[r2SCAN with HSE06 band edges] benitoite-type KMgO9P3, chlorine substitutional on oxygen, position 12l, fractional coordinates 0.07, 0.41, 0.12, optimal growth conditions for incorporating the defect: formation energy at the VBM for charge state +1 = -1.65 eV, formation energy at the VBM for charge state 0 = 2.83 eV, formation energy at the VBM for charge state -1 = 6.52 eV
[r2SCAN with HSE06 band edges] BaLa2S5Zn in I4/mcm, vanadium substitutional on zinc, growth conditions most conducive to defect formation (remark: further charges may be stable): formation energy at the VBM for charge state +3 = -1.95 eV, formation energy at the VBM for charge state +2 = -1.60 eV, formation energy at the VBM for charge state +1 = -0.79 eV, formation energy at the VBM for charge state 0 = 0.68 eV
[r2SCAN with HSE06 band edges] BCaN3Sr2 in P4/mmm, lithium substitutional on strontium, growth conditions most conducive to defect formation (remark: further charges may be stable): formation energy at the VBM for charge state 0 = 1.57 eV, formation energy at the VBM for charge state -1 = 1.83 eV
[r2SCAN with HSE06 band edges] zincblende magnesium sulfide, manganese substitutional on magnesium, growth conditions most conducive to defect formation: formation energy at the VBM for charge state -1 = 5.04 eV
[r2SCAN with HSE06 band edges] defect chalcopyrite Al2HgSe4, mercury vacancy, growth conditions most conducive to defect formation (remark: further charges may be stable): formation energy at the VBM for charge state +4 = 1.13 eV, formation energy at the VBM for charge state +3 = 0.70 eV, formation energy at the VBM for charge state +2 = 0.66 eV, formation energy at the VBM for charge state 0 = 2.13 eV, formation energy at the VBM for charge state -1 = 2.53 eV, formation energy at the VBM for charge state -2 = 3.82 eV
[r2SCAN+rVV10 with HSE06 band edges] As4SnSr3 in Pnma, tellurium substitutional on arsenic, Wyckoff position 4c at (0.02, 0.25, 0.39), growth conditions giving the defect its lowest formation energy (remark: further charges may be stable): formation energy at the VBM for charge state +1 = 0.33 eV, formation energy at the VBM for charge state 0 = 1.32 eV
[r2SCAN+rVV10 with HSE06 band edges] SSe3Sr4 in P4/mmm, nitrogen substitutional on selenium, Wyckoff site 2g, x = 0, y = 0, z = 0.25, growth conditions minimizing the defect's E_form: formation energy at the VBM for charge state +1 = 1.19 eV, formation energy at the VBM for charge state 0 = 1.58 eV, formation energy at the VBM for charge state -1 = 3.04 eV
[r2SCAN+rVV10 with HSE06 band edges] Ga4Sb2SeSn in I-42m, manganese substitutional on gallium, growth conditions most conducive to defect formation (remark: further charges may be stable): formation energy at the VBM for charge state 0 = 1.43 eV, formation energy at the VBM for charge state -1 = 1.53 eV
[r2SCAN with HSE06 band edges] Ca2O4Zr in Pbam, promethium substitutional on calcium, growth conditions most conducive to defect formation (remark: further charges may be stable): formation energy at the VBM for charge state +1 = -4.34 eV, formation energy at the VBM for charge state -1 = 6.05 eV
[r2SCAN with HSE06 band edges] zircon-type terbium phosphate, yttrium substitutional on terbium, growth conditions most conducive to defect formation (remark: further charges may be stable): formation energy at the VBM for charge state 0 = -0.05 eV
[r2SCAN with HSE06 band edges] Ba2Bi2O5 in P21/c, barium vacancy, growth conditions most conducive to defect formation: formation energy at the VBM for charge state -2 = 3.90 eV
[r2SCAN with HSE06 band edges] o-hafnium oxide in Pca21, arsenic substitutional on oxygen, Wyckoff position 4a at (0.13, 0.43, 0.36), chemical potentials most favourable to the defect (remark: further charges may be stable): formation energy at the VBM for charge state +3 = -2.99 eV, formation energy at the VBM for charge state +2 = -0.45 eV, formation energy at the VBM for charge state +1 = 1.86 eV, formation energy at the VBM for charge state 0 = 5.04 eV, formation energy at the VBM for charge state -1 = 8.45 eV